Calculated properties

## BaAg2SnTeS3 (space group P1)
r2SCAN + SOC results
remark: The undoped crystal's own electrons and holes change the coefficient by 10 μV/K or more up to 10¹⁸ per cm³ at 900 K, and the second set's often at heavier doping and lower temperature too. Those values hang on the gap, and on giving electrons and holes the same relaxation time. r2SCAN usually makes a gap too narrow. HSE06 gives these bands a gap of 1.31 eV
Seebeck coefficient α (undoped, direction of maximum σ, T = 600 K): 34 μV K⁻¹
Seebeck coefficient α (undoped, direction of maximum σ, T = 900 K): 160 μV K⁻¹
undoped Seebeck coefficient along the second-best conducting direction at 600 K: -44 μV K⁻¹
undoped Seebeck coefficient along the second-best conducting direction at 900 K: 85 μV K⁻¹
intrinsic Seebeck coefficient along the least conductive principal axis at 600 K: -183 μV K⁻¹
intrinsic Seebeck coefficient along the least conductive principal axis at 900 K: -20 μV K⁻¹

## tetragonal AuB (space group No. 139)
rev-vdW-DF2 results
mean atomic volume: 14.4 Å³ per atom

## hexagonal Ba₃Pt₂ZrO₉ (space group No. 194), conduction-band electrons
r2SCAN + SOC results
remark: The electrons are so heavy that they may hop rather than move in bands, which the calculation assumes
S (900 K, doping 1e+18 cm⁻³): -851 μV K⁻¹
S (900 K, doping 1e+19 cm⁻³): -653 μV K⁻¹
S (900 K, doping 1e+20 cm⁻³): -455 μV K⁻¹
S (900 K, doping 1e+21 cm⁻³): -258 μV K⁻¹

## Pd2Pt3 (space group I4/mmm)
r²SCAN results
mean atomic volume: 15.1 Å³ per atom

## monoclinic Na₃NpZr₂N₆ (space group No. 12)
r²SCAN results
r2SCAN band gap without spin-orbit coupling: 0.77 eV

## ScZrCSe (space group P-6m2)
r²SCAN results
real part of the dielectric function at 633 nm: 7.6
ε″(633 nm): 9.4

## CsFe(HPO4)F2 (space group C2221)
r2SCAN+U results
largest on-site spin moment (sphere-integrated): 4.05 μB
ΔE (lowest non-altermagnetic order minus lowest altermagnetic order): -0.7 meV per magnetic atom

## Ni(001) on NaTaO3(001) (orthorhombic perovskite structure)
r2SCAN+rVV10 results
remark: this method failed a lab check: a work of adhesion's change between two substrates
ideal work of separation: 1.40 J/m^2
work of adhesion (capped at twice the metal surface energy): 1.40 J/m^2
contact angle: 121 °